Simulation summary

Crystal & Space group & Functional & ΔE$_f$ [eV atom⁻¹] \\
\hline
ZrPt2S2Se4 & Cm & rev-vdW-DF2 & -0.74 \\
FHNiO & R3m, no. 160 & r2SCAN+U+rVV10 & -1.61 \\